DFT results

r²SCAN + spin-orbit coupling gives BeSnSb2 (space group I-42d) (remark: The undoped crystal's own electrons and holes change the coefficient by 10 μV/K or more up to 10¹⁹ per cm³ at 300 K, up to 10¹⁹ at 600 K and up to 10²⁰ at 900 K, and the second set's often at heavier doping and lower temperature too. Those values hang on the gap, and on giving electrons and holes the same relaxation time. r2SCAN usually makes a gap too narrow. HSE06 gives these bands a gap of 0.37 eV) a Seebeck coefficient at zero doping and T = 300 K of -6 μV K⁻¹, a Seebeck coefficient at zero doping and T = 600 K of 4 μV K⁻¹ and a Seebeck coefficient at zero doping and T = 900 K of 7 μV K⁻¹.
r²SCAN+rVV10 predicts that C$_{12}$H$_{12}$Cl$_{2}$N$_{2}$O$_{3}$ (space group P$\bar{1}$, triclinic) has an E above hull of 325 meV per atom, a cohesive energy of 4.78 eV atom⁻¹ and a mass density of 1.61 g/cm3.
WC predicts that Mg$_{3}$Te$_{4}$Zn (space group P$\bar{4}$3m, cubic) has a volume of 32 Å³/atom.
HSE06 hybrid DFT gives AgCuF$_{6}$Ru (space group P4$_{2}$nm, tetragonal) a computed lowest direct bandgap of 0.79 eV.
r²SCAN+U gives CaCrO$_{5}$P (space group C2/c, monoclinic) a maximum magnetic moment on an individual atom of 2.26 Bohr magnetons, a μ$_{0M}$ of 0.00 T and an energy by which FM order is favored over the best competing order of -34 meV per magnetic atom.
r2SCAN meta-GGA gives Cu$_{2}$Pt$_{3}$Ti$_{2}$ (space group C2/m, monoclinic) a wavelength of the dip in reflectivity of 610 nm and a dip reflectivity R$_{dip}$ of 51 %.
DFT (PBEsol) gives W2IrPt (space group Pmm2) a lowest optical-branch frequency at the BZ center (negative for an imaginary mode) of 105.1 1/cm, an EPC constant λ of 0.283 and an electronic mean free path at T = 300 K of 9.364 nm.
HSE06 hybrid DFT gives the point defect C$_\text{i}$ in Al$_{0.5}$N$_{0.5}$ glass (site-averaged) (remark: this method missed its lab check in oxides; a learned potential made the glass) an unrelaxed charge transition level from E$_{VBM}$, +3 → +2 in the +3 geometry of 1.42 eV, a vertical transition level (+3 → +2), depth below the conduction band minimum of 2.14 eV, an unrelaxed charge transition level from E$_{VBM}$, +2 → +1 in the +2 geometry of 3.06 eV, a vertical transition level (+2 → +1), depth below the conduction band minimum of 0.46 eV, an unrelaxed charge transition level from E$_{VBM}$, +1 → +2 in the +1 geometry of 0.38 eV and a vertical transition level (+1 → +2), depth below the conduction band minimum of 3.14 eV.
r2SCAN meta-GGA predicts that TiTa3Se6 (space group P6322) has a 3d-projected local density of states at the Fermi level per eV per titanium atom of 0.99, a 5d-projected local density of states at the Fermi level per eV per tantalum atom of 0.12 and a 4p-projected local density of states at the Fermi level per eV per selenium atom of 0.018.
r²SCAN with HSE06 band edges gives the point defect v$_\text{O}$ in Li$_{5}$NbO$_{5}$ (space group C2/m, monoclinic) (4i position, fractional coordinates 0.16, 0, 0.82) (remark: further charges may be stable) a no. of unpaired electrons for defect charge +2 of 0.00 and a no. of unpaired electrons for defect charge +1 of 1.
r2SCAN meta-GGA gives CN$_{4}$Ti$_{5}$ (space group R$\bar{3}$m, rhombohedral) an energy width of the hyperbolic regime of 0.00 eV, a C* of 26, a lightness in CIE L*a*b* colour space of 64, a redness (a*) of 23, a b* value of 12 and a smallest eigenvalue of the plasma frequency tensor of 6.34 eV.
r²SCAN+rVV10 gives C$_{4}$H$_{14}$Cl$_{2}$N$_{2}$O$_{6}$Zn (space group C2/c, monoclinic) an E above hull of 77 meV per atom, a cohesive energy of 4.09 eV atom⁻¹ and a mass density of 1.99 g/cm3.
r2SCAN meta-GGA gives D019 Fe$_{3}$Ge (space group P6$_{3}$/mmc, hexagonal) a root-mean-square displacement of Fe along one axis at 0 K of 0.043 Å and a root-mean-square displacement of Ge along one axis at 0 K of 0.039 Å.
r2SCAN meta-GGA predicts that H$_{2}$Na$_{2}$Se (space group C2/c, monoclinic) has an occupation n_1s per H atom of 1.0, a mean energy of the filled hydrogen 1s states measured from the valence band edge of -6.53 eV, an occupation n_4p per Se atom of 5.4 and a mean energy of the filled selenium 4p states measured from the valence band edge of -0.53 eV.
r2SCAN meta-GGA predicts that CrS$_{2}$ (space group Fd$\bar{3}$m, cubic) has a Cr–S nearest-neighbor distance of 2.36 Å.
r²SCAN+rVV10 gives a Pnma Ni$_{2}$Si (001)/P6$_{3}$/mmc LiNbO$_{2}$ (0001) junction (remark: this method failed a lab check: work of separation) a work of separation of 1.27 J m⁻².
r2SCAN meta-GGA predicts that Au$_{4}$MgTi (space group Cmmm, orthorhombic) has a 11 component of the elastic stiffness tensor in Voigt notation of 244 GPa, a 12 component of the elastic stiffness tensor in Voigt notation of 114 GPa, a 13 component of the elastic stiffness tensor in Voigt notation of 51.9 GPa, a 22 component of the elastic stiffness tensor in Voigt notation of 235 GPa, a 23 component of the elastic stiffness tensor in Voigt notation of 119 GPa and a 33 component of the elastic stiffness tensor in Voigt notation of 235 GPa.
r2SCAN meta-GGA predicts that AmO$_{6}$Ra$_{2}$Sc (space group Fm$\bar{3}$m, cubic) has an E above hull of 0.0 meV per atom, a cohesive energy of 5.77 eV atom⁻¹, a mass density of 8.92 g/cm3 and a formation energy E$_{f}$ calculated with spin–orbit coupling (SOC) of -3.199 eV atom⁻¹.
HSE06 hybrid DFT predicts that bct Si (space group I4/mmm, tetragonal) (-0.75% strain applied along the [001] axis) has a computed direct gap E$_{g}$,dir of 1.095 eV. Experiment gives unstrained Si (diamond, Fd-3m) a smallest direct gap of 3.4 eV (approximate).
r²SCAN+D3(BJ)-ATM gives F$_{2}$SeTeY$_{2}$ (space group C2/m, monoclinic) (remark: doubtful) a low-frequency dielectric constant of 17.
r2SCAN meta-GGA predicts that BaNiAuP (space group P4/nmm) has a Ni quadrupolar coupling constant C$_{Q}$ (absolute value) of 2.31 MHz, a highest nuclear quadrupole resonance frequency of nickel of 1.16 MHz, a P-site V$_{zz}$ of 0.49 ×10²¹ V/m² and a η$_{Q}$(P) of 0.00.
r2SCAN meta-GGA predicts that Au$_{6}$Cu$_{5}$Pt (space group Immm, orthorhombic) has a density of states at the Fermi energy including spin-orbit interaction of 0.30 per eV per atom.
r²SCAN+rVV10 gives amorphous In72Ga12Sn9Zn7 oxide (remark: a learned potential made the glass; this method failed its lab check; its conductivities tend to be low) a κ$_{AF}$(300 K) of 0.770 W/(m K) and a thermal diffusivity at 300 K of 0.311 mm²/s.
r2SCAN meta-GGA predicts that AuPd$_{2}$Sr$_{2}$ (space group Immm, orthorhombic) has a Sr-site V$_{zz}$ of 3.92 ×10²¹ V/m², a η$_{Q}$(Sr) of 0.97, a Sr quadrupolar coupling constant C$_{Q}$ (absolute value) of 28.9 MHz, a highest nuclear quadrupole resonance frequency of strontium of 4.44 MHz, a Pd-site V$_{zz}$ of 13.8 ×10²¹ V/m² and a η$_{Q}$(Pd) of 0.48.